First-principles data

Q: What does r2SCAN+rVV10 give for Hg4AsI5 (Cmce)?
A: The average volume per atom is 36.2 A^3/atom.

Task: estimate the HSE06 result for Mo at the W position in trigonal W2HfO8 (P-3m1) (1 in 6) (remark: doubtful: it includes the strain energy of another functional's geometry).
Answer: substitutional energy 0.42 eV

Q: What does r2SCAN give for tetragonal Bi2PtFeZr2 (I-42d)?
A: The Bi 6s orbital occupancy per atom is 1.6, the occupied Bi 6s band center relative to the valence band maximum is -11.68 eV, the Bi 6p orbital occupancy per atom is 3.6 and the occupied Bi 6p band center relative to the valence band maximum is -3.47 eV.

Task: estimate the r2SCAN result for YNi4In8 (I4/mmm).
Answer: elastic shear modulus 43.7 GPa, tensile modulus 114 GPa, Poisson's ratio σ 0.31, theoretical density 8.57 g/cm^3, bulk modulus −V(∂P/∂V) 98.2 GPa and elastic anisotropy (universal index) 0.13

Task: estimate the EAM (force field) result for orthorhombic Pt7PdW2Mo2 (Pmm2) (-0.75% biaxial strain in the (001) plane).
Answer: average volume per atom 15.7 A^3/atom

Q: What does r2SCAN give for Ir3Si (I4/mcm)?
A: The mean linear thermal expansivity at 100 K is 4.9 ppm/K, the mean linear thermal expansivity at 200 K is 6.8 ppm/K, the mean linear thermal expansivity at room temperature is 7.3 ppm/K, the mean linear thermal expansivity at 400 K is 7.6 ppm/K, the mean linear thermal expansivity at 500 K is 7.7 ppm/K and the mean linear thermal expansivity at 700 K is 7.9 ppm/K.

Task: estimate the r2SCAN result for tetragonal PtNi2Hf (P4/mmm).
Answer: real dielectric function ε_1(633 nm) 17 and imaginary part of the dielectric function at 633 nm 38

Q: What does r2SCAN give for Ca2Y3NpN6 (C2/m)?
A: The energy above the hull (EAH) is 20 meV/atom, the crystal binding energy relative to isolated atoms is 5.83 eV/atom, the theoretical density is 6.28 g/cm^3 and the ΔE_f with SOC is -1.705 eV/atom.

Q: What does r2SCAN+SOC give for rhombohedral Ni6V7 (R-3m)?
A: The magnetic anisotropy energy density is 0.25 MJ/m³ and the E_MCA is 0.061 meV per magnetic atom.

Q: What does LDA give for a neutral H interstitial in cubic ordered Si0.5Sn0.375Ge0.125 (P-43m) (32-atom cell, from the pure elements) (remark: doubtful: it includes the strain energy of another functional's geometry)?
A: The formation energy is 0.85 eV.

Task: estimate the r2SCAN+U result for tetragonal TiCuF6 (I4/mmm).
Answer: modulus of the titanium nuclear quadrupole coupling e²Qq/h 20.5 MHz and Ti NQR frequency ν_NQR (highest line) 4.40 MHz

Q: What does r2SCAN+rVV10 shifted to the HSE06 gap give for Tl2PbBe2F8 (R-3m)?
A: The long-wavelength refractive index is 1.76, the ε_inf is 3.09, the RI at 589 nm is 1.79, the Δn(λ → ∞) is 0.019, the birefringence Δn at 589 nm is 0.025 and the Abbe value is 35.

Q: What does r2SCAN+rVV10 give for hexagonal Cr2YAs3 (P63/mmc)?
A: The largest atom-resolved magnetic moment is 2.91 μB, the volume magnetization μ_0M is 0.00 T, the unsigned degree of spin polarisation at E_F is 0.00 % and the lowest energy among non-FM spin configurations, referenced to FM is -122 meV per magnetic atom.

Task: estimate the r2SCAN result for trigonal Mo2K3RbO8 (P-3m1).
Answer: m_e* (∥ ab) 3.4 mₑ and conduction-band effective mass along c 7.0 mₑ

Q: What does r2SCAN+rVV10 give for monoclinic Pu2BiK3Te6 (C2/m)?
A: The energy above the hull (EAH) is 3 meV/atom, the crystal binding energy relative to isolated atoms is 3.52 eV/atom, the theoretical density is 5.97 g/cm^3 and the ΔE_f with SOC is -1.169 eV/atom.

Task: estimate the LDA result for SnCd3Te4 (I-42m) (remark: without LO-TO splitting).
Answer: highest phonon wavenumber at q = 0 (without LO–TO splitting) 155 cm⁻¹